First-principles data

CsTlCuCl4 in P21/m by r2SCAN+rVV10 -> ΔE to next VB (same spin) 0.00 eV
MgPd2F8 in C2/m by r²SCAN -> ΔE to next VB (same spin) 0.01 eV
NaNiCo3O8 in C2/m by r2SCAN+U -> ΔE to next VB (same spin) 0.01 eV
RbCdVF6 in Imma by r2SCAN+U -> ΔE to next VB (same spin) 0.12 eV
Cu2MnZr8(PO4)12 in P-1 by r2SCAN+U -> ΔE to next VB (same spin) 0.00 eV, energy offset to the valence-band maximum of the other spin channel 0.00 eV
NaNpF6 in Fm-3m by r²SCAN -> ΔE to next VB (same spin) 0.50 eV, energy offset to the valence-band maximum of the other spin channel 2.82 eV
CsU(PO4)2 in C2/m by r2SCAN+U -> ΔE to next VB (same spin) 0.18 eV, energy offset to the valence-band maximum of the other spin channel 0.19 eV
RaLaMgRuO6 in I-4 by r²SCAN -> ΔE to next VB (same spin) 0.03 eV
AgCd3Hf3F20 in P63/m by r²SCAN -> ΔE to next VB (same spin) 0.18 eV
Ba2CoTiO6 in C2/m by r2SCAN+U -> ΔE to next VB (same spin) 0.01 eV
BaV(AsO4)2 in C2/m by r2SCAN+U -> ΔE to next VB (same spin) 0.95 eV
Cs3Y2USe6 in C2/m by r2SCAN+rVV10 -> ΔE to next VB (same spin) 0.00 eV